Simulation summary

* K5Na(IO3)6 (P3): DFT (r2SCAN) total spin moment 0.00 μB/formula unit
* Li4TiO4 (I222): r2SCANh total spin moment 0.00 μB/formula unit
* La5Os2O12 (C2/m): DFT (r2SCAN) total spin moment 0.00 μB/formula unit
* Nd2PtSi3 (No. 180): DFT (r2SCAN) (remark: 4f moments left out) total spin moment 0.00 μB/formula unit
* K2O4Te (No. 60): DFT (r2SCAN) total spin moment 0.00 μB/formula unit
* rhombohedral LaFeO3 (R-3c): mBEEF (remark: other calculations of this phase find no net moment) total spin moment 4.96 μB/formula unit
* Ba2Bi (No. 139): DFT (PBEsol) total spin moment 0.00 μB/formula unit
* CrF6K2Mg (No. 139): DFT (PBE) total spin moment 4.0 μB/formula unit